- trigonal As1 B3 N1 P1 (space group P3m1): PET-MAD-S 1.6 (machine-learned potential) unit cell volume 62.73 Å³, number of formula units Z 1
- In2B2As3Sb (space group Fmm2): r²SCAN unit cell volume 693.2 Å³, number of atoms in the cell 32
- K27NaLi4Si32 (space group R3): r²SCAN+rVV10 unit cell volume (hexagonal axes, Z = 3) 5724 Å³, volume per atom 29.81 Å³
- RbSrCO3F (space group P-6m2): LDA unit cell volume 108.3 Å³, number of formula units Z 1
- monoclinic I3 P3 Sb4 (space group Pm): PBEsol unit cell volume 577.1 Å³, number of atoms in the cell 20
- hexagonal B2 Ca1 Co3 (space group P6/mmm): PBE unit cell volume 64.86 Å³, number of atoms in the cell 6
- triclinic O8 Si2 Ti1 Zr1 (space group P1): PET-OMat-S (machine-learned potential) unit cell volume 231.2 Å³, number of formula units Z 1
- monoclinic Br2 Cl4 Mo1 (space group C2/m): HSEsol unit cell volume 386.5 Å³, number of formula units Z 2
- tetragonal Al4 Cu1 Si1 (space group I4₁/amd): PBEsol unit cell volume (Z = 4) 402.7 Å³, volume per atom 16.78 Å³
- cubic Laves phase cerium dialuminide: HSE06 unit cell volume 526.6 Å³, number of formula units Z 8, volume per atom 21.94 Å³
- PbSi3C4 (space group P3m1): PET-OMAD-S (machine-learned potential) unit cell volume 96.83 Å³, number of atoms in the cell 8, volume per atom 12.10 Å³
- tetragonal La2 Mn1 O4 (space group I4/mmm): r²SCAN+rVV10 (remark: not the ground state) unit cell volume (Z = 2) 205.5 Å³, volume per atom 14.68 Å³
- Pd2O(SO4) (space group P-1): r²SCAN+rVV10 unit cell volume 204.8 Å³, number of atoms in the cell 16
- tetragonal Ag1 Ge3 La2 Pt4 (space group P4̄m2): r²SCAN unit cell volume 198.7 Å³, number of formula units Z 1
- monoclinic Hg1 Sb1 Te3 Tl1 (space group Cc): r²SCAN+rVV10 unit cell volume (Z = 4) 781.9 Å³
- monoclinic As1 Ga3 In1 N3 (space group Cm): PBEsol unit cell volume (Z = 2) 238.1 Å³
- tetragonal B2 Co5 Hf2 Mn1 (space group P4/mbm): r²SCAN unit cell volume (20 atoms) 227.0 Å³, volume per atom 11.35 Å³
- monoclinic Mg1 Se2 (space group C2/m): optPBE-vdW (remark: doubtful: it relaxed to a cell whose proportions differ from the given one's by over 8%) unit cell volume (6 atoms) 153.0 Å³
- triclinic RhBi₂: r²SCAN+rVV10 unit cell volume (Z = 4) 305.2 Å³, volume per atom 25.43 Å³
- rhombohedral Al1 Cu1 O6 Sn2 (space group R3): PBE unit cell volume (hexagonal axes) 340.2 Å³, number of atoms in the cell 30, volume per atom 11.34 Å³
- cubic Mn3 Ni4 O12 Sr1 (space group Im3̄): PBE+U unit cell volume (Z = 2) 407.2 Å³
- orthorhombic Pb1 Se2 Zn1 (space group Pmc2₁): r²SCAN unit cell volume 240.2 Å³, number of atoms in the cell 8
- monoclinic Cd1 K1 Na1 O2 (space group C2/m): PBEsol unit cell volume (20 atoms) 340.5 Å³
- tetragonal C2 Ge3 Mo4 Si1 Sr2 (space group I4mm): MACE-MPA-0 (machine-learned potential) unit cell volume 412.4 Å³, number of formula units Z 2
- tetragonal Ba4 La1 Sb1 Se4 (space group I4/m): r²SCANh unit cell volume (20 atoms) 729.2 Å³
- orthorhombic B1 N1 Zr2 (space group Cmcm): PBEsol unit cell volume (Z = 4) 201.5 Å³, volume per atom 12.59 Å³
- L21 TiAlRu₂: PET-OMAD-S (machine-learned potential) unit cell volume (Z = 4) 218.0 Å³
- tetragonal manganese monoxide (space group P4₂/mmc): PBEsol (remark: not the ground state) unit cell volume (Z = 2) 43.14 Å³, volume per atom 10.79 Å³
- orthorhombic Bi1 O4 Ru1 (space group Pna2₁): r²SCAN unit cell volume 303.8 Å³, number of formula units Z 4, volume per atom 12.66 Å³
- Fe2MnNi (space group Fm-3m): r²SCAN unit cell volume (16 atoms) 192.1 Å³
- monoclinic B4 Co1 Cr1 Ni2 (space group Pm): MACE-MPA-0 (machine-learned potential) unit cell volume (8 atoms) 64.24 Å³
- monoclinic Ta1 W7 (space group P2/m): PET-OMat-S (machine-learned potential) unit cell volume 131.0 Å³, number of atoms in the cell 8